First-principles data

| crystal | functional | ρ_calc [g/cc] | E_hull (compound itself excluded from the hull) [meV/atom] | cohesive energy [eV per atom] | observed |
|---|---|---|---|---|---|
| 1T-ZrSe2 | r²SCAN+rVV10 | 5.38 | -127 | 5.36 | density 5.48 g/cm³ (hexagonal), cohesive energy 5.09 eV per atom (heats of formation) |